Computed values

r²SCAN predicts that Hf₄CuGa [P4/mcc] has a smallest copper–copper separation d_min of 2.63 Å, a smallest gallium–gallium separation d_min of 2.63 Å and a Hf–Cu nearest-neighbor distance of 2.78 Å.
r²SCAN+U predicts that RbMnPaO₅ [Cc] has a Mn–O nearest-neighbor distance of 1.76 Å, a Pa–O nearest-neighbor distance of 2.11 Å and a Rb–O nearest-neighbor distance of 2.69 Å.
r²SCAN predicts that La₂Ru₁₂Si₇ [P6̄] has a Ru–Si nearest-neighbor distance of 2.27 Å and a La–Si nearest-neighbor distance of 3.14 Å.
r²SCAN+rVV10 predicts that CaAu2F12 [P-4m2] has an Au–F nearest-neighbor distance of 1.89 Å and a Ca–F nearest-neighbor distance of 2.48 Å.
r²SCAN predicts that CuMo₂SbO₈ [C2/c] has a Mo–O nearest-neighbor distance of 1.78 Å, a Sb–O nearest-neighbor distance of 2.01 Å and a Cu–O nearest-neighbor distance of 2.07 Å.
r²SCAN+rVV10 predicts that Na₂BaNpBr₈ [P2/m] has a Np–Br nearest-neighbor distance of 2.76 Å, a Na–Br nearest-neighbor distance of 2.85 Å and a Ba–Br nearest-neighbor distance of 3.07 Å.
r²SCAN+U gives Bi₄CoAl₇O₁₈ [P2] an Al–O nearest-neighbor distance of 1.74 Å, a Co–O nearest-neighbor distance of 1.91 Å and a Bi–O nearest-neighbor distance of 2.15 Å.
r²SCAN predicts that BaMg₄Ge₂Si [P4/mmm] has a smallest germanium–germanium separation d_min of 2.59 Å, a Mg–Ge nearest-neighbor distance of 2.75 Å, a Mg–Si nearest-neighbor distance of 2.79 Å and a Ba–Ge nearest-neighbor distance of 3.51 Å.
r²SCAN+rVV10 gives C₁₂H₂₂Si₂ [P2₁/c] a C–H nearest-neighbor distance of 1.09 Å, a smallest carbon–carbon separation d_min of 1.39 Å and a Si–C nearest-neighbor distance of 1.87 Å.
r²SCAN predicts that Ba₂MgAl₇ [P4̄m2] has a smallest aluminum–aluminum separation d_min of 2.70 Å, a Mg–Al nearest-neighbor distance of 2.79 Å and a Ba–Al nearest-neighbor distance of 3.50 Å.
r²SCAN+rVV10 predicts that Y₈Pt₃Te₄S [R3̄m] has an Y–Pt nearest-neighbor distance of 2.82 Å, an Y–S nearest-neighbor distance of 2.87 Å and an Y–Te nearest-neighbor distance of 3.11 Å.
r²SCAN+rVV10 predicts that BaInN [C2/m] has a smallest nitrogen–nitrogen separation d_min of 1.22 Å, a Ba–N nearest-neighbor distance of 2.72 Å and a smallest indium–indium separation d_min of 2.75 Å.
r²SCAN predicts that Sr₂Mg₂Zn [C2/c] has a Mg–Zn nearest-neighbor distance of 2.86 Å and a Sr–Zn nearest-neighbor distance of 3.41 Å.
r²SCAN predicts that Mn₂CoAl₃ [P4/mmm] has a Co–Al nearest-neighbor distance of 2.44 Å and a Mn–Al nearest-neighbor distance of 2.65 Å.
r²SCAN+rVV10 gives Cs₂RuBr₂F₄ [Fmmm] a Ru–F nearest-neighbor distance of 1.89 Å, a Ru–Br nearest-neighbor distance of 2.49 Å and a Cs–F nearest-neighbor distance of 3.27 Å.
r²SCAN gives Ti₄Pd₃Pt [Pmmm] a Ti–Pd nearest-neighbor distance of 2.71 Å and a Ti–Pt nearest-neighbor distance of 2.73 Å.
r²SCAN+rVV10 gives LaHAt2 [P63/mmc] a La–H nearest-neighbor distance of 2.46 Å and a La–At nearest-neighbor distance of 3.35 Å.
r²SCAN gives CaYbZn₄ [Imm2] a smallest zinc–zinc separation d_min of 2.58 Å, an Yb–Zn nearest-neighbor distance of 3.06 Å and a Ca–Zn nearest-neighbor distance of 3.07 Å.
r²SCAN gives Cu₂V₂O₇ [C2/m] a V–O nearest-neighbor distance of 1.67 Å and a Cu–O nearest-neighbor distance of 1.89 Å.
r²SCAN+rVV10 gives TlAsP₂Se₆ [P2₁] a P–Se nearest-neighbor distance of 2.12 Å, an As–Se nearest-neighbor distance of 2.47 Å and a Tl–Se nearest-neighbor distance of 3.27 Å.
r²SCAN predicts that AgPd(IO3)3 [P-1] has an I–O nearest-neighbor distance of 1.78 Å, a Pd–O nearest-neighbor distance of 1.99 Å and an Ag–O nearest-neighbor distance of 2.33 Å.
r²SCAN predicts that Ra2InO3F [P4/nmm] has an In–O nearest-neighbor distance of 2.11 Å, a Ra–O nearest-neighbor distance of 2.71 Å and an In–F nearest-neighbor distance of 2.73 Å.
r²SCAN+rVV10 predicts that Cs₈AuCl₃ [C2/m] has a Cs–Cl nearest-neighbor distance of 3.49 Å and a Cs–Au nearest-neighbor distance of 3.55 Å.
r²SCAN gives Na₉LaSi₄S₁₂ [C2] a Si–S nearest-neighbor distance of 2.11 Å, a Na–S nearest-neighbor distance of 2.78 Å and a La–S nearest-neighbor distance of 2.91 Å.